BaNdCuO2(BO3) (space group P4bm), T = 600 K / DFT-r2SCAN / median mean free path (MFP) of heat-conducting phonons 6.7 nm / v_median of heat-carrying phonons 2.7 km s⁻¹ / median phonon lifetime (heat-carrying modes) 2.8 ps
Sr3BiN (space group Pm-3m), at 600 K / r²SCAN+rVV10 / median mean free path (MFP) of heat-conducting phonons 2.8 nm / v_median of heat-carrying phonons 1.9 km s⁻¹ / median phonon lifetime (heat-carrying modes) 1.8 ps
L12 Ni3Ge (space group Pm-3m), T = 300 K / DFT-r2SCAN / median mean free path (MFP) of heat-conducting phonons 10 nm / v_median of heat-carrying phonons 2.5 km s⁻¹ / median phonon lifetime (heat-carrying modes) 3.7 ps
Sr3BiRhO6 (strontium bismuth rhodium oxide) (space group R-3c), T = 300 K / DFT-r2SCAN / median mean free path (MFP) of heat-conducting phonons 25 nm / v_median of heat-carrying phonons 2.5 km s⁻¹ / median phonon lifetime (heat-carrying modes) 8.9 ps
SrTcO3 (space group Pnma), at 300 K / DFT-r2SCAN / median mean free path (MFP) of heat-conducting phonons 12 nm / v_median of heat-carrying phonons 3.3 km s⁻¹ / median phonon lifetime (heat-carrying modes) 4.5 ps
SrPdF4 (space group I4/mcm), at 600 K / DFT-r2SCAN / median mean free path (MFP) of heat-conducting phonons 17 nm / v_median of heat-carrying phonons 2.3 km s⁻¹ / median phonon lifetime (heat-carrying modes) 6.5 ps
Sr2Mn2O4Se (space group Pnma), T = 600 K / DFT-r2SCAN / median mean free path (MFP) of heat-conducting phonons 13 nm / v_median of heat-carrying phonons 2.3 km s⁻¹ / median phonon lifetime (heat-carrying modes) 5.1 ps
SrAg(SeO3)2 (space group C2/c), at 600 K / DFT-r2SCAN / median mean free path (MFP) of heat-conducting phonons 6.0 nm / v_median of heat-carrying phonons 1.9 km s⁻¹ / median phonon lifetime (heat-carrying modes) 2.7 ps
Ca2Sc2Si2O (space group I4/mmm), at 600 K / DFT-r2SCAN / median mean free path (MFP) of heat-conducting phonons 23 nm / v_median of heat-carrying phonons 4.0 km s⁻¹ / median phonon lifetime (heat-carrying modes) 4.4 ps
CoGeRuO6 (space group P-31c), T = 300 K / r²SCAN+U / median mean free path (MFP) of heat-conducting phonons 35 nm / v_median of heat-carrying phonons 3.5 km s⁻¹ / median phonon lifetime (heat-carrying modes) 10 ps
SrGa2Te2Se2 (space group Cccm), at 600 K / r²SCAN+rVV10 / median mean free path (MFP) of heat-conducting phonons 8.8 nm / v_median of heat-carrying phonons 1.7 km s⁻¹ / median phonon lifetime (heat-carrying modes) 4.9 ps
AgAlSeS (space group I2_12_12_1), T = 300 K / DFT-r2SCAN / median mean free path (MFP) of heat-conducting phonons 4.1 nm / v_median of heat-carrying phonons 1.3 km s⁻¹ / median phonon lifetime (heat-carrying modes) 3.5 ps